{"compound": "NiAs-type MgTe", "space_group": "P63/mmc", "system": "+3% shear strain between [1-100] and [11-20]", "lab value": "unstrained MgTe (phase not stated): band gap = 3.5 eV (approximate)", "method": "DSH", "calculated band gap [eV]": 1.68}
{"compound": "Mg₄NCl₅", "space_group": "C2/m", "method": "hybrid DFT (HSE06)", "calculated band gap [eV]": 4.82}